Calculations on Zn3Pb5S8 (Pm) with PET-OMAD-S (machine-learned potential) yield a unit cell volume (Z = 1) of 414.4 Å³ and a volume per atom of 25.90 Å³.
Calculations on tetragonal Bi4CdInSr2 (I-4m2, no. 119) with DFT (LDA) yield a unit cell volume of 465.8 Å³, a number of formula units Z of 2 and a volume per atom of 29.11 Å³.
Calculations on tetragonal beryllium oxide (P42/mnm, no. 136) with DFT-r2SCAN yield a unit cell volume (8 atoms) of 56.88 Å³.
With PBE+D3, we obtain for 1T-SSeSn a unit cell volume (Z = 1) of 74.56 Å³.